DFT results

Crystal & Symmetry & System & Functional & Remark & Highest-frequency Γ mode without LO–TO splitting [1/cm] \\
\hline
Pt2Ti3Al5 & P4/mmm, no. 123 & - & MACE-MPA-0 (machine-learned potential) & without LO-TO splitting & 303 \\
NbWMo2C2 & P2_1, no. 4 & - & SevenNet-l3i5 (machine-learned potential) & without LO-TO splitting & 606 \\
Mg5Si2O8F2 & P21/c & - & r2SCAN meta-GGA & without LO-TO splitting & 989 \\
ZrGe3S2Se6 & Pm, no. 6 & - & r2SCAN+D3(BJ) & without LO-TO splitting & 335 \\
Zn4NiMnGa2 & P4/mmm, no. 123 & - & DFT (PBEsol) & not the ground state; without LO-TO splitting & 227 \\
CdAl4O7 & C2/c & - & r2SCAN meta-GGA & without LO-TO splitting & 926 \\
Na3AlAs2 & Ibam & - & HSEsol & without LO-TO splitting & 369 \\
Sb2Se2Te & R-3m, no. 166 & - & r2SCAN+D3(BJ) & without LO-TO splitting & 198 \\
CaTiZnGa & F-43m, no. 216 & - & DFT (PBEsol) & without LO-TO splitting & 250 \\
HfSnO & P3m1, no. 156 & - & HSE06 hybrid DFT & without LO-TO splitting & 420 \\
CuSnS3 & R-3, no. 148 & - & rVV10 & without LO-TO splitting & 322 \\
URu3B2 & P6/mmm, no. 191 & - & r2SCAN meta-GGA & has imaginary modes; without LO-TO splitting & 659 \\
Sn2GeTe3 & Immm, no. 71 & - & r2SCAN+rVV10 & has imaginary modes; without LO-TO splitting & 124 \\
Ni3Cu2 & R-3m, no. 166 & pressure: 8 GPa & DFT (PBEsol) & without LO-TO splitting & 314 \\
MgCd4Se2Te3 & I-4m2 & - & SevenNet-0 (machine-learned potential) & without LO-TO splitting & 243 \\
RbTa(PO4)2 & C2/m, no. 12 & - & r2SCAN meta-GGA & has imaginary modes; without LO-TO splitting & 1295 \\